| Compound | Space group | Method | Δn at 589 nm (for hν < direct E_g) | sub-direct-gap refractive index n(589 nm) |
|---|---|---|---|---|
| Ti3Ba8SiS16 | Pm | r²SCAN with independent particles and HSE06's gap, at 589 nm | 0.013 | 2.33 |
| CsMoO6As | Fddd | r²SCAN with independent particles and HSE06's gap, at 589 nm | 0.093 | 1.91 |
| SnF3 | I4/mmm | r²SCAN with independent particles and HSE06's gap, at 589 nm | 0.218 | 1.72 |
| Wadsley–Roth Nb9O25P | I-4 | r²SCAN with independent particles and HSE06's gap, at 589 nm | 0.019 | 2.23 |
| MgSn4O2(BO3)2 | P-4 | r²SCAN with independent particles and HSE06's gap, at 589 nm | 0.109 | 2.14 |
| pyrite-type cadmium peroxide | - | r²SCAN with independent particles and HSE06's gap, at 589 nm | 0.000 | 1.95 |
| Hg8Sb3O4F15 | P-1 | r²SCAN with independent particles and HSE06's gap, at 589 nm | 0.358 | 1.97 |
| rubidium tellurite | P-3 | r²SCAN with independent particles and HSE06's gap, at 589 nm | 0.098 | 1.74 |
| In2ZrOF4 | Pnma | r²SCAN+rVV10 with independent particles and HSE06's gap, at 589 nm | 0.417 | 2.18 |
| SnO | Fm-3 | r²SCAN with independent particles and HSE06's gap, at 589 nm | 0.000 | 1.88 |
| Sr8Al12O21Te2 | P1 | r²SCAN with independent particles and HSE06's gap, at 589 nm | 0.356 | 2.02 |
| Sn2BrF3 | P2_13 | r²SCAN with independent particles and HSE06's gap, at 589 nm | 0.000 | 2.08 |